DFT results

* Os(0001) on Ta-ended Ta2N(10−11) (ε-Fe2N structure): r2SCAN+rVV10 work of separation 5.44 J/m², work of adhesion (at most twice the metal's surface energy) 5.44 J/m², spacing 1.88 Å
* I4/mmm In(101)/I4̄2d CuInSe₂(101) junction: r2SCAN+rVV10 (remark: this method failed a lab check: work of separation) work of separation 0.744 J/m²
* Fm-3m Co(110) on P63/mmc MoTe2(0001): r2SCAN+rVV10 (remark: this method failed a lab check: work of separation) work of separation 1.20 J/m²
* P4/nmm LaOF(001)/R3̄m MgCN₂(011̄2) junction: r2SCAN+rVV10 work of separation 1.01 J/m², shortest distance across 1.94 Å, interface dipole 0.62 eV
* YAlO₃(001)–Zn(0001) interface: r2SCAN+rVV10 (remark: this method failed a lab check: a work of adhesion's change between two substrates) work of separation 0.79 J/m², work of adhesion (at most twice the metal's surface energy) 0.79 J/m², contact angle 69 degrees
* Fd3̄m Si(100)/Cmc2₁ Sr₂Nb₂O₇(010) junction: r2SCAN+rVV10 work of separation 1.25 J/m², shortest distance across 1.67 Å
* P6/mmm YSi2(11-20) on P63mc PbI2(0001) [4H polytype]: r2SCAN+rVV10 (remark: this method failed a lab check: work of separation) work of separation 0.343 J/m²
* Fm3̄m Al(110)/Pnma Sb₂Se₃(100) junction, fit 2: r2SCAN+rVV10 (remark: this method failed a lab check: work of separation) work of separation 0.805 J/m²
* I4̄ ZnGa₂Te₄(100)/P4/nmm ThOSe(001) junction: r2SCAN+rVV10 work of separation 0.25 J/m², shortest distance across 3.49 Å, interface dipole -0.60 eV
* Fm-3m Co2MnGe(110) on C2/c ZrMo2O8(001): r2SCAN+rVV10 (remark: this method failed a lab check: work of separation) work of separation 1.23 J/m²
* P63/mmc ScAl3C3(0001) on P-6m2 InSe(0001): r2SCAN+rVV10 work of separation 0.78 J/m², shortest distance across 2.98 Å
* Pm3̄m SrMg(110)/Fd3̄m LuRh₂(110) junction: r2SCAN+rVV10 work of separation 2.64 J/m², shortest distance across 2.59 Å, contact potential -1.45 eV
* R3̄m Bi(0001)/Pm3̄m CuAu₃(110) junction: r2SCAN+rVV10 work of separation 1.26 J/m², shortest distance across 2.86 Å, contact potential -0.874 eV
* Fm3̄m TbAs(100)/F4̄3m CdTe(100) junction: r2SCAN+rVV10 (remark: this method failed a lab check: work of separation) work of separation 0.59 J/m²
* Fm3̄m NaBr(100)/R3m InSe(0001) junction: r2SCAN+rVV10 work of separation 0.182 J/m², shortest distance across 3.49 Å, interface dipole 0.0245 eV
* Pm3̄m RuAl(110)/Fd3̄m ZrW₂(110) junction: r2SCAN+rVV10 work of separation 5.07 J/m², shortest distance across 2.54 Å, contact potential 0.68 eV
* I4̄2d CdGeAs₂(110)/F4̄3m CdS(110) junction: r2SCAN+rVV10 work of separation 1.14 J/m², shortest distance across 2.35 Å, interface dipole -0.22 eV
* Ccce AuSn₄(001)/R3̄m CdCl₂(0001) junction: r2SCAN+rVV10 (remark: this method failed a lab check: work of separation) work of separation 0.20 J/m²
* F4̄3m BN(110)/I4₁/a BaMoO₄(112) junction: r2SCAN+rVV10 work of separation 0.98 J/m², shortest distance across 1.47 Å, interface dipole 1.55 eV
* Fm3̄m Cs₂SnCl₆(100)/P4/nmm SnO(001) junction: r2SCAN+rVV10 work of separation 0.15 J/m², shortest distance across 3.85 Å, interface dipole -0.49 eV
* Fm3̄m MgS(100)/C2/c GdNbO₄(010) junction: r2SCAN+rVV10 work of separation 1.32 J/m², shortest distance across 2.04 Å, interface dipole 0.263 eV
* Fd3̄m YPt₂(111)/P6₃/mmc La(0001) junction: r2SCAN+rVV10 work of separation 3.30 J/m², shortest distance across 2.75 Å, contact potential 1.52 eV
* I4/mmm In(101) on P63/mmc MoS2(0001): r2SCAN+rVV10 (remark: this method failed a lab check: work of separation) work of separation 0.521 J/m²
* I4/mcm V₅Si₃(110)/P3̄m1 Sb₂Te(0001) junction: r2SCAN+rVV10 work of separation 2.36 J/m², shortest distance across 2.60 Å, contact potential -0.06 eV
* R-3m SrSn2As2(0001) on R-3m BaTiF6(11-20): r2SCAN+rVV10 (remark: this method failed a lab check: work of separation) work of separation 0.200 J/m²
* CoAl(110) on BN(0001) (layered boron nitride structure): r2SCAN+rVV10 (remark: this method failed its lab check) work of separation 0.35 J/m², work of adhesion (at most twice the metal's surface energy) 0.35 J/m², contact angle 150 degrees
* Fm3̄m NaCl(100)/P6₃/mmc MoSe₂(0001) junction: r2SCAN+rVV10 work of separation 0.239 J/m², shortest distance across 3.62 Å, interface dipole -0.0780 eV
* F4̄3m CdS(100)/Pm3̄m BaSnO₃(100) junction, fit 2: r2SCAN+rVV10 work of separation 1.32 J/m², shortest distance across 2.31 Å, interface dipole 0.203 eV
* Fm3̄m PtSn₂(110)/Pnma PdGe(101) junction: r2SCAN+rVV10 work of separation 1.69 J/m², shortest distance across 2.60 Å, contact potential -0.16 eV
* P2₁3 RuSi(110)/F4̄3m GaAs(110) junction: r2SCAN+rVV10 work of separation 1.85 J/m², shortest distance across 2.34 Å, interface dipole 0.661 eV
* Im3̄m Na(110)/Pnma Pt₃Ge₂(100) junction: r2SCAN+rVV10 work of separation 1.90 J/m², shortest distance across 2.86 Å, contact potential -2.07 eV
* Pnnm FeP₂(010)/Pnma Cd₂GeAs₄(100) junction: r2SCAN+rVV10 work of separation 1.16 J/m², shortest distance across 2.36 Å, interface dipole 0.40 eV